Calculated properties

At the r2SCAN+rVV10 level, a (101)-oriented surface of tetragonal BiCa2 (I4/mmm) (Ca termination above Ca and Bi, from the bulk band edges) shows a CBM depth below vacuum of 2.7 eV. At the DFT-r2SCAN level, tetragonal CuNi6W (P4/mmm) shows a Drude plasma frequency of 2.89 eV, an rms band velocity at the Fermi level of 2.46 ×10⁵ m/s, a product of resistivity and mean free path of 17.2 ×10⁻¹⁶ Ω m², a minimum plasma frequency of 2.16 eV, a largest principal plasma frequency of 3.19 eV and a resistivity–mean free path product along the best axis of 15.1 ×10⁻¹⁶ Ω m². At the DFT-r2SCAN level, TmRh3C (Pm-3m) shows a single-axis rms displacement u_rms (Tm, 0 K) of 0.032 Å, a single-axis rms displacement u_rms (Rh, 0 K) of 0.036 Å and a single-axis rms displacement u_rms (C, 0 K) of 0.057 Å. According to r2SCAN+rVV10, trigonal Ag3CsSeS (P3m1) has a principal component of the electric field gradient at the cesium site of 6.79 ×10²¹ V/m², an EFG asymmetry parameter η at the Cs site of 0.00, an absolute value of eQV_zz/h at the cesium nucleus of 0.563 MHz, a highest nuclear quadrupole resonance frequency of cesium of 0.121 MHz, a principal component of the electric field gradient at the silver site of -19.1 ×10²¹ V/m² and an EFG asymmetry parameter η at the Ag site of 0.08. At the DFT-r2SCAN level, K3Cr11S18 (C2/m) (at 300 K) shows a 100 × F_cubic/F_harmonic at classical thermal displacements of 16, a 4ph percentage of the scattering rate of heat-carrying modes of 13 and an off-diagonal contribution to lattice thermal conductivity in percent of 6. According to DFT-r2SCAN, orthorhombic Ga2VTi3 (Cmmm) has a closest Ti–Ga contact distance of 2.66 Å and a closest Ti–V contact distance of 2.72 Å. At the DFT-r2SCAN level, a single copper impurity atom in hexagonal Au2Ba (P6/mmm) (remark: it replaces Au; with a chemical potential of -0.87 eV for the replaced atom) shows a dissolution energy from the elemental solute of 0.12 eV. At the DFT-r2SCAN level, B1 indium(III) antimonide (at 1 GPa) shows a unit-cell edge length a of 6.054 Å, a calculated density of 7.081 g/cm³, a ⟨dNN⟩ of 3.027 Å and a mean bond length between the Sb site and its 6 nearest neighbours of 3.027 Å. Experimentally, InSb (F-43m) at ambient pressure has a density of 5.78 g/cm³ (300 K).